Rb3(CO3)F (R-3c) by r²SCAN => Rb RMS displacement per axis at 0 K 0.055 Å, C RMS displacement per axis at 0 K 0.062 Å, O RMS displacement per axis at 0 K 0.079 Å, F RMS displacement per axis at 0 K 0.070 Å
MoNiP8 (P-31c) by r²SCAN => Mo RMS displacement per axis at 0 K 0.034 Å, Ni RMS displacement per axis at 0 K 0.036 Å, P RMS displacement per axis at 0 K 0.044 Å
disodium tin trioxide (Na2SnO3) (C2/c) by r²SCAN => Na RMS displacement per axis at 0 K 0.062 Å, Sn RMS displacement per axis at 0 K 0.030 Å, O RMS displacement per axis at 0 K 0.054 Å
Fe6GaGe (P4/mmm) by r²SCAN => Fe RMS displacement per axis at 0 K 0.040 Å, Ga RMS displacement per axis at 0 K 0.038 Å, Ge RMS displacement per axis at 0 K 0.038 Å
BaTaF7 (Pa-3) by r²SCAN => Ba RMS displacement per axis at 0 K 0.040 Å, Ta RMS displacement per axis at 0 K 0.031 Å, F RMS displacement per axis at 0 K 0.064 Å
YCuOSe (P4/nmm) by r²SCAN => Y RMS displacement per axis at 0 K 0.037 Å, Cu RMS displacement per axis at 0 K 0.058 Å, O RMS displacement per axis at 0 K 0.053 Å, Se RMS displacement per axis at 0 K 0.043 Å
Ca2OTe (P4/nmm) by r²SCAN => Ca RMS displacement per axis at 0 K 0.052 Å, O RMS displacement per axis at 0 K 0.059 Å, Te RMS displacement per axis at 0 K 0.040 Å
D022 TiAl3 (I4/mmm) by r²SCAN => Ti RMS displacement per axis at 0 K 0.039 Å, Al RMS displacement per axis at 0 K 0.051 Å
LiEu2(CN2)Br3 (Fd-3m) by r²SCAN => Li RMS displacement per axis at 0 K 0.114 Å, Eu RMS displacement per axis at 0 K 0.041 Å, C RMS displacement per axis at 0 K 0.058 Å, N RMS displacement per axis at 0 K 0.063 Å, Br RMS displacement per axis at 0 K 0.053 Å
CdO (R3m) by r²SCAN => Cd RMS displacement per axis at 0 K 0.044 Å, O RMS displacement per axis at 0 K 0.060 Å
BaHf(BO3)2 (R-3c) by r²SCAN => Ba RMS displacement per axis at 0 K 0.040 Å, Hf RMS displacement per axis at 0 K 0.030 Å, B RMS displacement per axis at 0 K 0.053 Å, O RMS displacement per axis at 0 K 0.062 Å
alpha-moly disilicide (I4/mmm) by r²SCAN => Mo RMS displacement per axis at 0 K 0.028 Å, Si RMS displacement per axis at 0 K 0.045 Å
Sc3GaO6 (Cmc2_1) by r²SCAN => Sc RMS displacement per axis at 0 K 0.041 Å, Ga RMS displacement per axis at 0 K 0.037 Å, O RMS displacement per axis at 0 K 0.054 Å
Ba2Cr3As2O2 (I4/mmm) by r²SCAN => Ba RMS displacement per axis at 0 K 0.036 Å, Cr RMS displacement per axis at 0 K 0.045 Å, As RMS displacement per axis at 0 K 0.043 Å, O RMS displacement per axis at 0 K 0.061 Å
C2H10CdCl4N2 (P21/c) by r²SCAN+rVV10 => N RMS displacement per axis at 0 K 0.076 Å, H RMS displacement per axis at 0 K 0.147 Å, Cd RMS displacement per axis at 0 K 0.045 Å, C RMS displacement per axis at 0 K 0.077 Å, Cl RMS displacement per axis at 0 K 0.067 Å
MgSi23 (Pm-3n) by r²SCAN => Mg RMS displacement per axis at 0 K 0.091 Å, Si RMS displacement per axis at 0 K 0.049 Å